Calculated properties

Compound  Space group  Functional  Result
tetragonal Rh2Si2U  I4/mmm, tetragonal  SevenNet-l3i5 (machine-learned potential)  unit cell volume 163.4 Å³; number of atoms in the cell 10; volume per atom 16.34 Å³
orthorhombic BaBrMnO2  Cmcm, orthorhombic  r2SCAN+U  cell volume V (20 atoms) 442.2 Å³
rhombohedral AgCaPdZn  R3m, rhombohedral  r2SCAN+SOC  conventional cell volume (hexagonal axes, 12 atoms) 248.8 Å³
ZnBeTe2  P-4m2  r2SCAN+rVV10  conventional cell volume (Z = 20) 2017 Å³
tetragonal Au5F8La  I-4m2, tetragonal  PET-MAD-S 1.6 (machine-learned potential)  unit cell volume 508.4 Å³; number of formula units Z 2
monoclinic I6RbTa  C2/m, monoclinic  HSE06+D3  cell volume V (Z = 2) 712.5 Å³; volume per atom 44.53 Å³
tetragonal AgGa5S8  P-42m, tetragonal  r2SCAN  unit-cell volume 305.5 Å³; number of formula units Z 1
cubic Hf3N4Zr  Pm-3m, cubic  PBE  unit cell volume 94.80 Å³; number of formula units Z 1; volume per atom 11.85 Å³